Formula & Symmetry & Method & Result \\
\hline
Cs$_{2}$Cu$_{2}$HfTe$_{4}$ & C222, orthorhombic & r2SCAN+rVV10 & quadrupole coupling size (Hf) 480 MHz; highest NQR line (Hf) 103 MHz; field gradient Vzz (Te) 16.4 ×10²¹ V/m²; field gradient's asymmetry (Te) 0.75 \\
C$_{13}$H$_{12}$Cl$_{2}$N$_{2}$OZn & P-1, triclinic & r2SCAN+rVV10 & quadrupole coupling size (O) 10.3 MHz; highest NQR line (O) 2.92 MHz \\